Simulation summary

compound; space group; case; functional; result
L21 Co2TiSi; -; Ti(2p) photoemission peak, reference: titanium, in space group 194; r2SCAN; "binding energy from the Fermi level 454.02 eV; binding energy shift 0.22 eV; initial state part of the shift 0.02 eV; screening part of the shift 0.20 eV"
ordered InSb0.5As0.5; No. 115; In(3d) photoemission peak, reference: indium, in space group 139; r2SCAN; "binding energy from the Fermi level 444.00 eV; binding energy shift 0.10 eV; initial state part of the shift -0.17 eV; screening part of the shift 0.28 eV"
Hf5Si4; No. 92; Hf(4f) photoemission peak, reference: hafnium, in space group 194; r2SCAN; "binding energy from the Fermi level 13.87 eV; binding energy shift -0.33 eV; initial state part of the shift -0.44 eV; screening part of the shift 0.11 eV"
ordered W0.5Mo0.5; No. 227; Mo(3d5/2) photoemission peak; HSE06; binding energy from the Fermi level 227.02 eV